First-principles data

| formula | symmetry | system | functional | result |
|---|---|---|---|---|
| MgIn₁₅Bi₄ | #123 | - | r2SCAN+rVV10 | formation energy 0.01 eV per atom |
| MgBe₂Se₃ | #36 | - | r2SCAN | formation energy -1.08 eV per atom |
| Bi₃Ga₅O₁₂ | #230 | Cl dopant on an O site (Cl_{O}), at the allowed chemical potentials that minimize its formation energy | r2SCAN with HSE06 band edges | formation energy with Fermi level in mid gap 2.86 eV |
| NiGaF₅ | #20 | - | r2SCAN+U | density 4.83 g/cm³; energy above competing phases 18 meV/atom |